Simulation summary

Compound  Space group  System  Functional  Remark  Result
alumina  #6  neutral Al vacancy (site 5 of 6), Al-rich limit, 30-atom supercell  hybrid DFT (HSE06)  -  formation enthalpy 12.44 eV
SnCu₂Cl₆  #146  two-dimensional crystal, 2L  HSE06+D3  doubtful  E_vac − E_CBM 4.58 eV
CuGaS₂O₈  #12  mobile electrons  r²SCAN + SOC  -  (S²σ/τ)_max at T = 300 K 3.2 ×10¹⁰ W/(m K² s); (S²σ/τ)_max at T = 600 K 8.9 ×10¹⁰ W/(m K² s); (S²σ/τ)_max at T = 900 K 16 ×10¹⁰ W/(m K² s)
Au₅Mo₃  #65  pressurized to 6 GPa  hybrid DFT (HSE06)  -  density of states within about 0.2 eV of the Fermi energy 0.583 states/eV per atom
B4H10  P21/c  -  r²SCAN+rVV10 shifted to the HSE06 gap  -  refractive index n for 589 nm light polarised at 4° to the c axis 1.61; RI at 589 nm (along b) 1.66; principal refractive index at 589 nm (axis close to the bc-plane normal) 1.66
silica  #9  -  DFT (r2SCAN)  -  highest polar longitudinal optical phonon frequency 1277 cm⁻¹
Pt₃NiP₈  #148  temperature: 600, bands: hse06, doping: 21  Boltzmann transport at a constant relaxation time (r²SCAN's bands fitted to HSE06's, with spin-orbit coupling)  -  Seebeck coefficient at 600 K and a hole concentration of 10²¹ cm⁻³ in the constant relaxation time approximation 74 μV/K; m*_cond (p = 10²¹ cm⁻³, T = 600 K) 0.31 m0; Nv*K* (p = 10²¹ cm⁻³, T = 600 K) 8.2; power factor S²σ at optimal hole doping at 600 K for a relaxation time of 10 fs 69.1 μW/(cm K²); p-type PF_max (best axis, 600 K, τ = 10 fs) 70.0 μW/(cm K²); p-type power factor anisotropy at 600 K (best-axis peak over worst-axis value at the same doping) 1.0
SmRbSe₂  #166  p-type conduction  r²SCAN + SOC  -  Seebeck coefficient at 300 K and a carrier concentration of 1e+18 cm⁻³ 448 μV/K; Seebeck coefficient at 300 K and a carrier concentration of 1e+19 cm⁻³ 257 μV/K; Seebeck coefficient at 300 K and a carrier concentration of 1e+20 cm⁻³ 107 μV/K; Seebeck coefficient at 300 K and a carrier concentration of 1e+21 cm⁻³ 35 μV/K